* Ti3VO8 (C2/m, no. 12): WC cell volume 244.4 Å³, number of atoms in the cell 24
* Tl2Ca2O5 (Cmc21): DFT-r2SCAN cell volume (Z = 4) 508.3 Å³, volume per atom 14.12 Å³
* YMn2Ge2 (I4/mmm, no. 139): DFT-HSE06 cell volume (Z = 2) 190.4 Å³
* VWNi2B2 (P21/m, no. 11): DFT-PBE cell volume (12 atoms) 120.4 Å³
* Ni2HfGa (Fm-3m, no. 225): LAK cell volume 227.7 Å³, number of formula units Z 4, volume per atom 14.23 Å³
* O3-potassium chromium disulfide: DFT-r2SCAN cell volume (hexagonal axes) 244.9 Å³, number of formula units Z 3
* Ba5Mg (P4/mmm, no. 123): DFT-PBEsol cell volume 313.0 Å³, number of formula units Z 1, volume per atom 52.17 Å³
* AuCuCd4Sn4 (C2, no. 5): DFT-PBE cell volume 483.8 Å³, number of formula units Z 2, volume per atom 24.19 Å³